Simulation summary

Task: estimate the r2SCAN+U result for langasite-type Sr3Fe3TaSi2O14.
Answer: vibrational entropy S_vib at T = 50 K 44 J/(mol K), vibrational entropy S_vib at T = 100 K 140 J/(mol K), vibrational entropy S_vib at T = 200 K 324 J/(mol K), vibrational entropy S_vib at T = 298 K 476 J/(mol K), vibrational entropy S_vib at T = 600 K 812 J/(mol K) and vibrational entropy S_vib at T = 1000 K 1088 J/(mol K)

Q: What does r²SCAN give for AgMg2InS4 (I-42m, tetragonal)?
A: The vibrational entropy S_vib at T = 50 K is 36.8 J/(mol K), the vibrational entropy S_vib at T = 100 K is 89.6 J/(mol K), the vibrational entropy S_vib at T = 200 K is 182.4 J/(mol K), the vibrational entropy S_vib at T = 298 K is 250.4 J/(mol K), the vibrational entropy S_vib at T = 600 K is 382.4 J/(mol K) and the vibrational entropy S_vib at T = 1000 K is 482.4 J/(mol K).

Task: estimate the r²SCAN result for AgInZrS4 (Imma, orthorhombic).
Answer: vibrational entropy S_vib at T = 50 K 35.7 J/(mol K), vibrational entropy S_vib at T = 100 K 88.9 J/(mol K), vibrational entropy S_vib at T = 200 K 177.8 J/(mol K), vibrational entropy S_vib at T = 298 K 239.4 J/(mol K), vibrational entropy S_vib at T = 600 K 356.3 J/(mol K) and vibrational entropy S_vib at T = 1000 K 444.5 J/(mol K)

Task: estimate the r2SCAN+U result for MgMnO3 (R-3, rhombohedral).
Answer: vibrational entropy S_vib at T = 50 K 1.0 J/(mol K), vibrational entropy S_vib at T = 100 K 9.0 J/(mol K), vibrational entropy S_vib at T = 200 K 37.0 J/(mol K), vibrational entropy S_vib at T = 298 K 67.0 J/(mol K), vibrational entropy S_vib at T = 600 K 138.5 J/(mol K) and vibrational entropy S_vib at T = 1000 K 198.5 J/(mol K)

Task: estimate the r²SCAN result for AlRhF6 (R-3).
Answer: vibrational entropy S_vib at T = 50 K 6.4 J/(mol K), vibrational entropy S_vib at T = 100 K 29.6 J/(mol K), vibrational entropy S_vib at T = 200 K 89.6 J/(mol K), vibrational entropy S_vib at T = 298 K 144.8 J/(mol K), vibrational entropy S_vib at T = 600 K 264.8 J/(mol K) and vibrational entropy S_vib at T = 1000 K 361.6 J/(mol K)

In experiments on B4C (R-3m), the standard entropy is 27.1 J/(mol K) (hexagonal, 298 K).
Task: estimate the r²SCAN result for rhombohedral B4C.
Answer: vibrational entropy S_vib at T = 50 K 0.0 J/(mol K), vibrational entropy S_vib at T = 100 K 1.5 J/(mol K), vibrational entropy S_vib at T = 200 K 10.0 J/(mol K), vibrational entropy S_vib at T = 298 K 25.5 J/(mol K), vibrational entropy S_vib at T = 600 K 77.5 J/(mol K) and vibrational entropy S_vib at T = 1000 K 131.0 J/(mol K)

Q: What does r2SCAN+U give for CaMn3O(PO4)3 (P21/m)?
A: The vibrational entropy S_vib at T = 50 K is 20 J/(mol K), the vibrational entropy S_vib at T = 100 K is 80 J/(mol K), the vibrational entropy S_vib at T = 200 K is 214 J/(mol K), the vibrational entropy S_vib at T = 298 K is 332 J/(mol K), the vibrational entropy S_vib at T = 600 K is 604 J/(mol K) and the vibrational entropy S_vib at T = 1000 K is 836 J/(mol K).

Task: estimate the r²SCAN result for ordered Ge0.125Si0.875O2 (P3_121, trigonal).
Answer: vibrational entropy S_vib at T = 50 K 3.0 J/(mol K), vibrational entropy S_vib at T = 100 K 10.5 J/(mol K), vibrational entropy S_vib at T = 200 K 27.6 J/(mol K), vibrational entropy S_vib at T = 298 K 43.2 J/(mol K), vibrational entropy S_vib at T = 600 K 81.3 J/(mol K) and vibrational entropy S_vib at T = 1000 K 115.2 J/(mol K)

Task: estimate the r²SCAN result for Ca2RuO4 (Pbca, orthorhombic).
Answer: vibrational entropy S_vib at T = 50 K 6.3 J/(mol K), vibrational entropy S_vib at T = 100 K 28.7 J/(mol K), vibrational entropy S_vib at T = 200 K 86.1 J/(mol K), vibrational entropy S_vib at T = 298 K 135.8 J/(mol K), vibrational entropy S_vib at T = 600 K 243.6 J/(mol K) and vibrational entropy S_vib at T = 1000 K 329.0 J/(mol K)

Task: estimate the r²SCAN result for PdBi (P6_3/mmc, hexagonal).
Answer: vibrational entropy S_vib at T = 50 K 18.6 J/(mol K), vibrational entropy S_vib at T = 100 K 43.8 J/(mol K), vibrational entropy S_vib at T = 200 K 75.4 J/(mol K), vibrational entropy S_vib at T = 298 K 94.8 J/(mol K), vibrational entropy S_vib at T = 600 K 129.2 J/(mol K) and vibrational entropy S_vib at T = 1000 K 154.6 J/(mol K)

Q: What does r2SCAN+rVV10 give for Cs2PdH4 (P4_2/mnm, tetragonal)?
A: The vibrational entropy S_vib at T = 50 K is 49.7 J/(mol K), the vibrational entropy S_vib at T = 100 K is 95.2 J/(mol K), the vibrational entropy S_vib at T = 200 K is 150.5 J/(mol K), the vibrational entropy S_vib at T = 298 K is 189.0 J/(mol K), the vibrational entropy S_vib at T = 600 K is 275.1 J/(mol K) and the vibrational entropy S_vib at T = 1000 K is 350.7 J/(mol K).

Q: What does r²SCAN give for BaO3 (Aea2, orthorhombic)?
A: The vibrational entropy S_vib at T = 50 K is 14.0 J/(mol K), the vibrational entropy S_vib at T = 100 K is 38.8 J/(mol K), the vibrational entropy S_vib at T = 200 K is 79.6 J/(mol K), the vibrational entropy S_vib at T = 298 K is 110.0 J/(mol K), the vibrational entropy S_vib at T = 600 K is 170.8 J/(mol K) and the vibrational entropy S_vib at T = 1000 K is 219.6 J/(mol K).